DFT results

SrLaGa<sub>3</sub> (Cmcm)
functional: r²SCAN
unit cell volume (20 atoms): 533.6 Å³

Ba2PmMoO6 (C2/m)
functional: r2SCAN+U
unit cell volume: 310.0 Å³
number of atoms in the cell: 20
volume per atom: 15.50 Å³

SnAsS<sub>3</sub> (C2/m)
functional: LDA
unit cell volume: 445.6 Å³
number of formula units Z: 4

Ti<sub>3</sub>YN (Pm-3m)
functional: PBEsol
unit cell volume: 78.15 Å³
number of formula units Z: 1

RhNb<sub>15</sub>N<sub>16</sub> (Fmm2)
functional: r²SCAN
unit cell volume: 1368 Å³
number of formula units Z: 4

AlN (Pm-3n)
functional: r²SCAN
unit cell volume (12 atoms): 151.3 Å³
volume per atom: 12.61 Å³

MnCoSn (P4/nmm)
functional: r²SCAN
unit cell volume (6 atoms): 99.36 Å³

AlSi<sub>2</sub> (R-3m)
functional: PET-OMat-S (machine-learned potential)
unit cell volume (hexagonal axes, Z = 3): 158.7 Å³

Ca<sub>2</sub>TiSnSi<sub>2</sub>O<sub>10</sub> (P-1)
functional: HSE06
unit cell volume: 190.4 Å³
number of formula units Z: 1

CoCdIn<sub>2</sub> (P4<sub>2</sub>/mnm)
functional: r2SCAN+rVV10
unit cell volume: 316.3 Å³
number of atoms in the cell: 16

NbC (Amm2)
functional: OFR2
unit cell volume (Z = 2): 46.03 Å³

KBa<sub>2</sub>BiO<sub>5</sub> (Immm)
functional: LDA
unit cell volume: 324.0 Å³
number of formula units Z: 2

In<sub>5</sub>P<sub>3</sub>Bi<sub>2</sub> (I-4m2)
functional: SevenNet-0 (machine-learned potential)
remark: doubtful: it relaxed to a cell whose proportions differ from the given one's by over 8%
unit cell volume: 631.1 Å³
number of atoms in the cell: 20

CrWO<sub>3</sub>F<sub>3</sub> (P1)
functional: r2SCAN+U
unit cell volume (Z = 1): 104.3 Å³
volume per atom: 13.04 Å³

TiRu<sub>4</sub>Si<sub>2</sub>Ge (Pmmm)
functional: LAK
unit cell volume: 108.6 Å³
number of atoms in the cell: 8
volume per atom: 13.58 Å³

ScCuH (P4/nmm)
functional: PBEsol
unit cell volume (Z = 2): 70.20 Å³
volume per atom: 11.70 Å³

In4As3P (P-43m)
functional: MACE-MPA-0 (machine-learned potential)
unit cell volume: 231.0 Å³
number of atoms in the cell: 8

Ti2Pb (Cmcm)
functional: r²SCAN
unit cell volume (Z = 4): 228.7 Å³
volume per atom: 19.05 Å³

ordered Rb<sub>0.5</sub>K<sub>0.5</sub>Ba<sub>3</sub> (P-6m2)
functional: PET-MAD-S 1.6 (machine-learned potential)
unit cell volume (8 atoms): 554.6 Å³

Ag<sub>2</sub>MgSiS<sub>4</sub> (I-4)
functional: HSE06
unit cell volume: 349.4 Å³
number of atoms in the cell: 16

Ti2HfVGe2 (P-4m2)
functional: r²SCAN
unit cell volume: 99.67 Å³
number of atoms in the cell: 6

RbKLiAs (P2<sub>1</sub>/m)
functional: r²SCAN
unit cell volume: 254.9 Å³
number of atoms in the cell: 8
volume per atom: 31.86 Å³

MgCuP (Pnma)
functional: PBEsol
unit cell volume: 173.4 Å³
number of atoms in the cell: 12

Ga7N3As3Bi (R3m)
functional: MACE-MPA-0 (machine-learned potential)
unit cell volume (hexagonal axes, 42 atoms): 828.4 Å³